Calculated properties

* Mg2TiO4 (magnesium orthotitanate) (space group P4122, tetragonal), Cl_O, on the 8d position, fractional coordinates 0.03, 0.26, 0.75: r²SCAN with HSE06 band edges (remark: further charges may be stable) zero-phonon line (ZPL) for hole capture at q = 0 3.98 eV, lattice relaxation energy for hole capture by the 0 charge state 1.05 eV, avg. phonon energy (h⁺ capture at q = 0) 72 meV, lower bound on the Huang–Rhys factor S for hole capture in charge state 0 14.6, classical nonradiative hole-trapping barrier (defect charge 0 before capture) 2.05 eV, E_em (radiative h⁺ capture, initial charge 0) 2.93 eV
* BeZnSi2As4 (space group I-4, tetragonal), Si_Be: r²SCAN with HSE06 band edges (remark: further charges may be stable) zero-phonon line (ZPL) for hole capture at q = +1 1.12 eV, lattice relaxation energy for hole capture by the +1 charge state 0.25 eV, avg. phonon energy (h⁺ capture at q = +1) 34 meV, lower bound on the Huang–Rhys factor S for hole capture in charge state +1 7.4, classical nonradiative hole-trapping barrier (defect charge +1 before capture) 0.73 eV, E_em (radiative h⁺ capture, initial charge +1) 0.86 eV